First-principles data

Ca6Zn5Sn (Immm) by SG4 => cell volume V 587.3 Å³, number of atoms in the cell 24
YCd$_2$ intermetallic (P6/mmm) by PET-OMat-S (machine-learned potential) => cell volume V 74.75 Å³, number of formula units Z 1, volume per atom 24.92 Å³
LiAg$_{23}$RuSb$_7$O$_{32}$ (C2) by DFT-r2SCAN => cell volume V (128 atoms) 1752 Å³
thallium silver copper fluoride Tl$_2$AgCuF$_8$ (P$\bar{1}$) by r2SCAN+U => cell volume V 171.6 Å³, number of formula units Z 1
SeAsPO6F2 (P3) by r2SCAN+D3(BJ) => cell volume V (Z = 1) 147.9 Å³
GdTi$_2$Mn$_3$ intermetallic (P4/mmm) by DFT-r2SCAN (remark: not the ground state; doubtful) => cell volume V 107.9 Å³, number of atoms in the cell 6, volume per atom 17.98 Å³
RbOs2O6 (Fd-3m) by rev-vdW-DF2 => cell volume V 1048 Å³, number of formula units Z 8
ScCo$_4$Au intermetallic (F$\bar{4}$3m) by DFT-r2SCAN => cell volume V (24 atoms) 319.7 Å³
Ba$_2$OSe (P3m1) by DFT-PBE => cell volume V 148.1 Å³, number of formula units Z 1
Hg3ZnSe4 (R3m) by Stillinger-Weber (force field) => cell volume V (hexagonal axes) 639.2 Å³, number of formula units Z 3
TaNi7 (I4/mmm) by PET-OMat-S (machine-learned potential) => cell volume V 184.8 Å³, number of formula units Z 2
Pt2AgGa (I4/mmm) by DFT-r2SCAN => cell volume V (Z = 2) 122.7 Å³
CuSi2P3 (Imm2) by HSE06+D3 => cell volume V (Z = 2) 207.7 Å³
ordered PtBr$_{2.5}$Cl$_{0.5}$I (Cm) by rVV10 => cell volume V (20 atoms) 563.7 Å³, volume per atom 28.19 Å³
barium lanthanum iron oxide BaLaFe$_4$O$_7$ (P6$_3$mc) by PBE+U => cell volume V 410.8 Å³, number of atoms in the cell 26
KNbO3 (P4mm) by r2SCAN+D3(BJ)-ATM => cell volume V (5 atoms) 64.36 Å³
trigonal Te (P3$_2$21) by DFT (LDA) => cell volume V 93.15 Å³, number of atoms in the cell 3
fcc Hf by DFT-PBEsol => cell volume V 86.36 Å³, number of atoms in the cell 4
Zn4SeS3 (P-43m) by MACE-MPA-0 (machine-learned potential) => cell volume V 168.5 Å³, number of formula units Z 1
Au$_2$HgGeTe$_4$ (I$\bar{4}$2m) by DFT-HSE06 => cell volume V (16 atoms) 505.3 Å³
SnMgSi$_2$N$_4$ (Cm) by PET-OMAD-S (machine-learned potential) => cell volume V (Z = 2) 191.6 Å³
YZn$_3$Cu$_2$ intermetallic (Cmmm) by DFT-HSE06 => cell volume V 196.3 Å³, number of formula units Z 2
Ga$_2$Sb$_2$Te$_5$Se (Cm) by r2SCAN+D3(BJ) => cell volume V 648.0 Å³, number of formula units Z 2
fcc Cu by DFT (LDA) => cell volume V (4 atoms) 43.76 Å³
Cd3ZnSe4 (P-43m) by DFT-PBEsol => cell volume V 211.8 Å³, number of formula units Z 1
Mg$_3$Ir$_2$In$_3$ intermetallic (P$\bar{6}$2m) by DFT-r2SCAN => cell volume V 150.9 Å³, number of formula units Z 1
copper chromium titanium oxide CuCrTiO$_4$ (Cm) by r2SCAN+U => cell volume V (126 atoms) 1372 Å³
lanthanum zinc germanide LaZn$_3$Ge (I4mm) by DFT-PBEsol => cell volume V 187.1 Å³, number of formula units Z 2
BaLa2GeSe2 (Pmma) by r2SCAN+rVV10 => cell volume V (Z = 4) 756.7 Å³, volume per atom 31.53 Å³
NaCs₂SbCl₆ double perovskite (Fm3̄m) by HSEsol => cell volume V 1234 Å³, number of formula units Z 4
rock-salt YSe (Fm$\bar{3}$m) by DFT-PBEsol => cell volume V (Z = 4) 184.2 Å³
lead sodium oxide PbNaO$_2$ (P4/mmm) by MACE-MPA-0 (machine-learned potential) => cell volume V 56.57 Å³, number of formula units Z 1